FeAl (Pm-3m); PBE; unit cell volume (2 atoms): 23.87 Å³; volume per atom: 11.93 Å³
calcium cobalt germanide (CaCo$_2$Ge$_2$) (#139); HSE06; unit cell volume (10 atoms): 158.6 Å³
Ti2N2IBr (P21/m); r2SCAN+D4; unit cell volume (12 atoms): 239.6 Å³
strontium calcium oxide (SrCa$_3$O$_4$) (#12); MACE-MPA-0+D3(BJ) (machine-learned potential); unit cell volume: 233.1 Å³; number of formula units Z: 2
BaZnO2 (P3121); BEEF-vdW; unit cell volume (Z = 3): 211.5 Å³
Fe2CoNiB2 (Fmm2); PBEsol; unit cell volume: 205.0 Å³; number of atoms in the cell: 24
Nb$_3$Al (triniobium aluminide) (#123); PBEsol; unit cell volume (Z = 1): 68.13 Å³; volume per atom: 17.03 Å³
intermetallic W$_5$NbAl$_2$ (#115); optB88-vdW; unit cell volume: 126.9 Å³; number of formula units Z: 1